Calculated properties

[r2SCAN+rVV10] C12H19BO4 [P-1]: volume = 8.3 Å³ per atom
[r2SCAN shifted to the HSE06 gap] Ca3Th2ZrP6 [C2/m]: calculated onset above band gap = 0.63 eV, onset of direct absorption at 10 per μm = 1.33 eV, direct absorption at 589 nm = 36 per μm, efficiency of an ideal solar cell 0.5 μm thick by direct absorption = 7.7 %
[r²SCAN] Rh2TaSn [I4/mmm, no. 139]: reflectance (450 nm) = 51 %, reflectance (550 nm) = 49 %, reflectance (633 nm) = 49 %, reflectance (650 nm) = 48 %
[DD-RSH-CAM] Zn4B6O13 [I-43m, no. 217], O vacancy, Wyckoff site 24g, x = 0.14, y = 0.14, z = 0.42 (remark: further charges may be stable): transition level above valence band (+2/0) = 5.41 eV, transition level below conduction band (+2/0) = 2.17 eV
[r2SCAN+rVV10] ordered Ba2.5Sr0.5Sb2 [C2/m, no. 12]: mean Bader basin volume (Ba) = 32.8 Å³, mean Bader basin volume (Sr) = 24.7 Å³, mean Bader basin volume (Sb) = 61.0 Å³
[r²SCAN] Ca4CuGa [I422, no. 97]: reflectance (450 nm) = 59 %, reflectance (550 nm) = 75 %, reflectance (633 nm) = 74 %, reflectance (650 nm) = 73 %
[r2SCAN+U+rVV10] ordered Hf0.5Ti0.5I3 [C2/m, no. 12]: sizes of spin moments (with spin-orbit coupling, Ti) = 1.53 μB
[r2SCAN shifted to the HSE06 gap with spin–orbit coupling] BaBi2Se4 [Cmcm, no. 63]: refractive index at long wavelengths = 3.89, electronic permittivity = 15.1, refractive index at 589 nm = 4.38, birefringence at long wavelengths = 0.354, birefringence at 589 nm = 0.415, onset of direct absorption at 1 per μm = 0.66 eV
[r2SCAN+rVV10] Tl2BeSnTe4 [I-42m, no. 121]: field gradient Vzz (Tl) = -4.96 ×10²¹ V/m², field gradient's asymmetry (Tl) = 0.04, field gradient Vzz (Be) = 0.025 ×10²¹ V/m², field gradient's asymmetry (Be) = 0.00, quadrupole coupling size (Be) = 0.032 MHz, highest NQR line (Be) = 0.016 MHz
[r²SCAN] a-Hf0.9Sc0.1O1.95 deposited on Si (remark: a learned potential made the glass; this method failed its lab check): insulator density = 8.464 g/cm³, insulator's optical permittivity = 4.087
[GGA-PBEsol] GaAl6P7 [R3m, no. 160]: static permittivity = 10.8
[MACE-MPA-0 (machine-learned potential)] EuLaZn3In [P3m1, no. 156]: energy of formation = -0.38 eV per atom
[r²SCAN] YScPt [P-62m, no. 189]: mean Bader basin volume (Y) = 16.8 Å³, mean Bader basin volume (Sc) = 12.5 Å³, mean Bader basin volume (Pt) = 38.4 Å³
[r²SCAN] HfZrTiPd4As4 [Pm]: mean Bader charge (Hf) = 1.74 e, mean Bader charge (Zr) = 1.73 e, mean Bader charge (Ti) = 1.45 e, mean Bader charge (Pd) = -0.45 e, mean Bader charge (As) = -0.78 e
[r²SCAN] NpCoC2 [Amm2, no. 38]: field gradient Vzz (Co) = 6.36 ×10²¹ V/m², field gradient's asymmetry (Co) = 0.47, quadrupole coupling size (Co) = 64.6 MHz, highest NQR line (Co) = 13.5 MHz, field gradient Vzz (C) = -2.22 ×10²¹ V/m², field gradient's asymmetry (C) = 0.92
[OFR2] Sr2BiNbO6 [C2/m, no. 12]: calculated band gap = 1.93 eV